{"formula": "Ge2SeS3", "sg": "Cm", "xc": "r²SCAN+rVV10 and r²SCAN", "strongest infrared line [cm-1]": 324, "strongest infrared line's intensity [km/mol]": 962, "total infrared intensity [km/mol]": 1410, "highest polar longitudinal frequency [cm-1]": 441}
{"formula": "BaHf(BO3)2", "sg": "R-3", "xc": "r2SCAN", "strongest infrared line [cm-1]": 1238, "strongest infrared line's intensity [km/mol]": 7122, "total infrared intensity [km/mol]": 10432, "highest polar longitudinal frequency [cm-1]": 1406}
{"formula": "Ba2CrN3", "sg": "P-1", "xc": "r2SCAN", "strongest infrared line [cm-1]": 750, "strongest infrared line's intensity [km/mol]": 1888, "total infrared intensity [km/mol]": 5619, "highest polar longitudinal frequency [cm-1]": 865}
{"formula": "Mg6ZnVO8", "sg": "P4/mmm", "xc": "r²SCAN+U and HSE06", "strongest infrared line [cm-1]": 374, "strongest infrared line's intensity [km/mol]": 5055, "total infrared intensity [km/mol]": 9607, "highest polar longitudinal frequency [cm-1]": 708}
{"formula": "InCrTeO6", "sg": "P-31c", "xc": "r²SCAN+U and HSE06", "strongest infrared line [cm-1]": 499, "strongest infrared line's intensity [km/mol]": 2130, "total infrared intensity [km/mol]": 6239, "highest polar longitudinal frequency [cm-1]": 749}
{"formula": "Bi2MgTe4", "sg": "R-3m", "xc": "r²SCAN+rVV10 and r²SCAN", "strongest infrared line [cm-1]": 172, "strongest infrared line's intensity [km/mol]": 986, "total infrared intensity [km/mol]": 3177, "highest polar longitudinal frequency [cm-1]": 238}
{"formula": "CaAu2O4", "sg": "I41/a", "xc": "r2SCAN", "strongest infrared line [cm-1]": 608, "strongest infrared line's intensity [km/mol]": 1076, "total infrared intensity [km/mol]": 3113, "highest polar longitudinal frequency [cm-1]": 675}
{"formula": "CaScO(AsO4)", "sg": "C2/c", "xc": "r2SCAN", "strongest infrared line [cm-1]": 521, "strongest infrared line's intensity [km/mol]": 1481, "total infrared intensity [km/mol]": 6487, "highest polar longitudinal frequency [cm-1]": 889}
{"formula": "CsTe2O6", "sg": "R-3m", "xc": "r2SCAN", "strongest infrared line [cm-1]": 351, "strongest infrared line's intensity [km/mol]": 1997, "total infrared intensity [km/mol]": 9743, "highest polar longitudinal frequency [cm-1]": 736}
{"formula": "Li2ZnSiO4 (lithium zinc silicate)", "sg": "Pmn21", "xc": "r2SCAN", "strongest infrared line [cm-1]": 870, "strongest infrared line's intensity [km/mol]": 851, "total infrared intensity [km/mol]": 4341, "highest polar longitudinal frequency [cm-1]": 993}
{"formula": "HP-divanadyl pyrophosphate", "xc": "r²SCAN+U and HSE06", "strongest infrared line [cm-1]": 855, "strongest infrared line's intensity [km/mol]": 2758, "total infrared intensity [km/mol]": 14066, "highest polar longitudinal frequency [cm-1]": 1313}
{"formula": "CsCl-type barium selenide", "xc": "r²SCAN+rVV10 and r²SCAN", "strongest infrared line [cm-1]": 87, "strongest infrared line's intensity [km/mol]": 489, "total infrared intensity [km/mol]": 489, "highest polar longitudinal frequency [cm-1]": 171, "experiment": "BaSe (Fm-3m): zone-centre LO phonon = 156 cm⁻¹"}